Simulation summary

| Compound | Space group | Method | Result |
|---|---|---|---|
| TbNi2Ge2 | I4/mmm, no. 139 | r2SCAN | percent change in lattice parameter a per 1% change in volume 0.34; Δc/c_0 in percent at a ΔV/V_0 of 1% 0.32 |
| InGeTe3 | P-31m, no. 162 | r2SCAN+rVV10 | percent change in lattice parameter a per 1% change in volume 0.15; Δc/c_0 in percent at a ΔV/V_0 of 1% 0.71 |
| BeCdSn2As4 | I-4, no. 82 | r2SCAN+rVV10 | percent change in lattice parameter a per 1% change in volume 0.35; Δc/c_0 in percent at a ΔV/V_0 of 1% 0.30 |
| LaP3O9 | C2221 | r2SCAN | percent change in lattice parameter a per 1% change in volume 0.19; percent change in lattice parameter b per 1% change in volume 0.31; Δc/c_0 in percent at a ΔV/V_0 of 1% 0.50 |
| ErFe2B2 | I4/mmm, no. 139 | r2SCAN | percent change in lattice parameter a per 1% change in volume 0.20; Δc/c_0 in percent at a ΔV/V_0 of 1% 0.59 |
| TaRu7 | P-6m2 | r2SCAN | percent change in lattice parameter a per 1% change in volume 0.35; Δc/c_0 in percent at a ΔV/V_0 of 1% 0.30 |
| CaBi2Se4 | R-3m | r2SCAN+rVV10 | percent change in lattice parameter a per 1% change in volume 0.18; Δc/c_0 in percent at a ΔV/V_0 of 1% 0.64 |
| Hg2SnSe4 | I-4 | r2SCAN+rVV10 | percent change in lattice parameter a per 1% change in volume 0.26; Δc/c_0 in percent at a ΔV/V_0 of 1% 0.47 |
| hcp Ni | P63/mmc | r2SCAN | percent change in lattice parameter a per 1% change in volume 0.31; Δc/c_0 in percent at a ΔV/V_0 of 1% 0.38 |
| BaTi2O5 | Pnma, no. 62 | r2SCAN | percent change in lattice parameter a per 1% change in volume 0.68; percent change in lattice parameter b per 1% change in volume 0.06; Δc/c_0 in percent at a ΔV/V_0 of 1% 0.25 |
| Al5C3N | P63mc, no. 186 | r2SCAN | percent change in lattice parameter a per 1% change in volume 0.33; Δc/c_0 in percent at a ΔV/V_0 of 1% 0.34 |
| AgCu2PSe4 | I-42m, no. 121 | r2SCAN | percent change in lattice parameter a per 1% change in volume 0.26; Δc/c_0 in percent at a ΔV/V_0 of 1% 0.47 |